DFT results

compound & theory & remark & result \\
\hline
Al on Ga2AsP(001) & r²SCAN with HSE06 band edges & this method failed a lab check: a barrier's change between two contacts on one III–V crystal; this method failed a lab check: a barrier's change between two nitrides or other such compounds on Si or Ge & Schottky barrier Φn 1.04 eV \\
MoRh3 on Ge(111) & r²SCAN with HSE06 band edges & this method failed its lab check & Schottky barrier Φn 0.63 eV; Schottky barrier Φp 0.02 eV \\
hexagonal C(0001)/tetragonal Ag₂BaGeS₄(110) interface & r²SCAN+rVV10 with HSE06 band edges & this method failed a lab check: a barrier's change between two metals on one substrate & Schottky barrier Φn 1.30 eV; Schottky barrier Φp 0.330 eV \\
cubic PaIr₃(100)/tetragonal LaOF(001) interface & r²SCAN+rVV10 with HSE06 band edges & this method failed a lab check: a barrier's change between two metals on one substrate & Schottky barrier Φn 3.49 eV; Schottky barrier Φp 2.90 eV \\
film of Ag(001) on ZnTiO₃(10−14) (ilmenite type) & r²SCAN+rVV10 with HSE06 band edges & - & Schottky barrier Φn 1.10 eV \\
VRh/SiGe(110) contact & r²SCAN with HSE06 band edges & this method failed its lab check & Schottky barrier Φn 0.72 eV; Schottky barrier Φp 0.31 eV \\
Ti₀.₆Al₀.₄O₁.₃₁N₀.₃₃/1L-MoS₂ interface & r²SCAN with hybrid band edges & a learned potential made the glass; this method failed its lab check & conduction band offset (barrier for electrons) 0.739 eV; valence band offset (barrier for holes) 1.278 eV \\
P-6m2 LiPd(10-10) on Pnma LaYO3(100) & r²SCAN+rVV10 with HSE06 band edges & this method failed a lab check: a barrier's change between two metals on one substrate & Schottky barrier Φn 2.95 eV; Schottky barrier Φp 3.41 eV \\
film of Cu(001) on ZnF₂(100) (rutile type) & r²SCAN+rVV10 with HSE06 band edges & - & Schottky barrier Φn 1.51 eV \\
TaSn₂/Ge(111) contact & r²SCAN with HSE06 band edges & this method failed its lab check & Schottky barrier Φn 0.66 eV; Schottky barrier Φp 0.00 eV \\
P42/mnm IrO2(110) on P42/mnm MgF2(110) & r²SCAN+rVV10 with HSE06 band edges & this method failed a lab check: a barrier's change between two metals on one substrate & Schottky barrier Φn 4.22 eV; Schottky barrier Φp 5.41 eV \\
film of NiAl(110) on AlF₃(01−12) (rhombohedral trifluoride type) & r²SCAN+rVV10 with HSE06 band edges & - & Schottky barrier Φn 2.06 eV \\